DFT results

compound	space group	functional	result
orthorhombic Sc3GeSe2	Immm	DFT-r2SCAN	unit cell volume (Z = 2) 247.8 Å³
triclinic C6H13Cl2NO	P-1	r2SCAN+rVV10	unit cell volume 420.9 Å³; number of atoms in the cell 46
orthorhombic Mn3FePt2Ni6	Pmm2	MACE-MPA-0 (machine-learned potential)	unit cell volume 150.6 Å³; number of formula units Z 1
VAl	Cmmm	PET-MAD-S 1.6 (machine-learned potential)	unit cell volume 56.34 Å³; number of atoms in the cell 4